Calculated properties

Formula	Space group	Method	Remark	Result
LiBO2	I-42d	r²SCAN+D3(BJ)-ATM	-	volume of the unit cell (16 atoms) 113.3 Å³
MnNi3	R-3m, no. 166	MEAM (force field)	-	unit cell volume (hexagonal axes, Z = 9) 407.5 Å³
NbVRh4Sn2	Cmmm, no. 65	GGA-PBEsol	not the ground state	conventional cell volume 246.0 Å³; number of atoms in the cell 16
SiCoGe	Pnma, no. 62	r²SCAN	-	cell volume V (Z = 4) 168.1 Å³
GaBi	P63/mmc	MACE-MPA-0 (machine-learned potential)	doubtful: it relaxed to a cell whose proportions differ from the given one's by over 8%	cell volume (Z = 2) 108.4 Å³
SrHo2PdO5	P4/mbm, no. 127	r²SCAN	-	unit cell volume 238.3 Å³; number of atoms in the cell 18; volume per atom 13.24 Å³
NaTiMn2F10	Fdd2	PBE+U	-	conventional cell volume 1679 Å³; number of atoms in the cell 112
Ba3Ga2Ge2	Immm, no. 71	r²SCAN	-	volume of the unit cell (14 atoms) 437.1 Å³; volume per atom 31.22 Å³
monoclinic ZnAs2	-	r²SCAN	-	unit-cell volume 558.0 Å³; number of formula units Z 8
WIrO4	P21/c	GGA-PBE	-	unit cell volume 135.6 Å³; number of atoms in the cell 12
TiWMoAl	F-43m, no. 216	r²SCAN	-	cell volume V 248.7 Å³; number of atoms in the cell 16
SrAl2B2Se7	R32, no. 155	PW91	-	unit cell volume (hexagonal axes) 1148 Å³; number of formula units Z 3
Li2Ca2SbAs	Pmm2, no. 25	PET-OMAD-S (machine-learned potential)	-	conventional cell volume 136.4 Å³; number of formula units Z 1; volume per atom 22.73 Å³
AlBr3	P2_1/c, no. 14	GGA-PBE	it relaxed far from the starting structure	unit cell volume (16 atoms) 758.7 Å³; volume per atom 47.42 Å³
CuBeAlSiPN5	C2221	r²SCAN	-	cell volume (40 atoms) 368.8 Å³; volume per atom 9.220 Å³
MnIrB	Cmcm, no. 63	r²SCAN	-	unit cell volume (12 atoms) 129.0 Å³
SrPd2Al3	P6/mmm, no. 191	MS-B86bl	-	conventional cell volume 114.7 Å³; number of formula units Z 1; volume per atom 19.12 Å³
Pb2Sn2Se3Te	Amm2, no. 38	rVV10	-	conventional cell volume 485.0 Å³; number of formula units Z 2
spinel Si3N4	-	SevenNet-0 (machine-learned potential)	-	cell volume (56 atoms) 472.8 Å³
NbNi3	Pmmn, no. 59	GGA-PBEsol	-	unit cell volume 95.02 Å³; number of formula units Z 2
SnGeSe2	P21/m	rev-vdW-DF2	-	unit cell volume 204.7 Å³; number of formula units Z 2
VNb3C2N2	P3m1, no. 156	r²SCAN	-	cell volume V (8 atoms) 85.17 Å³; volume per atom 10.65 Å³
ScInCdSe3	Cmcm, no. 63	GGA-PBEsol	-	unit cell volume 590.8 Å³; number of formula units Z 4
α-YAl3	-	PET-OMAD-S (machine-learned potential)	-	cell volume V (Z = 2) 152.9 Å³; volume per atom 19.11 Å³